Calculated properties

spinel CdFe2O4 / BEEF-vdW / unit cell volume: 689.9 Å³ / number of atoms in the cell: 56